{"formula": "MgCr2Se4", "sg": "Fd-3m", "xc": "r2SCAN", "splitting of the conduction edge between the spins [eV]": 0.59}